DFT results

| Compound | Symmetry | Case | Method | min. optical phonon freq. at Γ (imag. as negative) [cm⁻¹] |
|---|---|---|---|---|
| YScGa2N4 | No. 99 | in the YScIn2N4 lattice | MACE-MPA-0 (machine-learned potential) | -283.9 |